{"formula": "Ti4Fe", "sg": "I4/m", "case": "(100) slab, thickness t = 7.1 Å", "xc": "vdW-DF-cx", "density of states within about 0.2 eV of the Fermi level [states/eV per atom]": 1.443}
{"formula": "TiPtZn", "sg": "Cmcm", "xc": "vdW-DF2", "density of states within about 0.2 eV of the Fermi level [states/eV per atom]": 0.626}
{"formula": "CoCuAuNi2", "sg": "P4mm", "case": "+1.6% (001) biaxial strain", "xc": "HSE06", "density of states within about 0.2 eV of the Fermi level [states/eV per atom]": 0.269, "spin polarisation near the Fermi level [%]": -11.14, "largest spin moment on one atom [μB]": 1.966}
{"formula": "WMoNi2", "sg": "P4/mmm", "case": "in the unit cell of WMoRu2", "xc": "HSE12s", "density of states within about 0.2 eV of the Fermi level [states/eV per atom]": 0.659, "mean Fermi velocity [10⁵ m/s]": 5.641}
{"formula": "ZrPtSe2Te2", "sg": "P-3m1", "xc": "HSE06", "density of states within about 0.2 eV of the Fermi level [states/eV per atom]": 0.150}
{"formula": "Y4ScCu5", "sg": "P4/mmm", "case": "(110) surface, 7.2 Å film", "xc": "r²SCAN", "remark": "doubtful", "density of states within about 0.2 eV of the Fermi level [states/eV per atom]": 0.797}
{"formula": "Co2PtNi", "sg": "I4/mmm", "case": "(100) slab, thickness t = 5.4 Å", "xc": "r²SCAN", "density of states within about 0.2 eV of the Fermi level [states/eV per atom]": 0.921, "spin polarisation near the Fermi level [%]": -67.21, "largest spin moment on one atom [μB]": 2.194}
{"formula": "MnCoBi3", "sg": "Cmmm", "case": "on the lattice of MnRhBi3", "xc": "GGA-PBEsol", "remark": "doubtful: it relaxed to a cell whose proportions differ from the given one's by over 8%", "density of states within about 0.2 eV of the Fermi level [states/eV per atom]": 0.614, "spin polarisation near the Fermi level [%]": -2.36, "largest spin moment on one atom [μB]": 3.656}
{"formula": "Ti2Nb2Si3", "sg": "R-3m", "xc": "r²SCAN", "density of states within about 0.2 eV of the Fermi level [states/eV per atom]": 0.453}
{"formula": "Ca2CuZn3", "sg": "R-3m", "xc": "HSEsol+SOC", "density of states within about 0.2 eV of the Fermi level [states/eV per atom]": 0.469}
{"formula": "NbZrW", "sg": "Imma", "case": "in the unit cell of NbVW", "xc": "LDA", "density of states within about 0.2 eV of the Fermi level [states/eV per atom]": 0.772}
{"formula": "Pt3Ge2", "sg": "P-3m1", "case": "on the lattice of Rh3Ge2", "xc": "GAM", "density of states within about 0.2 eV of the Fermi level [states/eV per atom]": 0.629}
{"formula": "Ti4NiGaN2", "sg": "P-6m2", "xc": "BLYP", "density of states within about 0.2 eV of the Fermi level [states/eV per atom]": 0.753}
{"formula": "Mg6Pd2Cu", "sg": "P-3m1", "case": "(11-20) slab, thickness t = 9.1 Å", "xc": "GGA-PBEsol", "remark": "doubtful", "density of states within about 0.2 eV of the Fermi level [states/eV per atom]": 0.401}
{"formula": "VCrO2", "sg": "R-3m", "case": "in the unit cell of VMoO2", "xc": "GGA-PBEsol", "density of states within about 0.2 eV of the Fermi level [states/eV per atom]": 0.717, "mean Fermi velocity [10⁵ m/s]": 2.761, "spin polarisation near the Fermi level [%]": 15.48, "largest spin moment on one atom [μB]": 2.310}
{"formula": "LaZn3Al", "sg": "I4mm", "xc": "LDA", "density of states within about 0.2 eV of the Fermi level [states/eV per atom]": 0.417}